Computed values

Task: estimate the HISS+SOC result for AuAg3Fr4S4 (space group No. 12) (remark: doubtful: it includes the strain energy of another functional's geometry).
Answer: energy of mixing from FrAgS and FrAuS in the Cmcm structure -0.894 meV/atom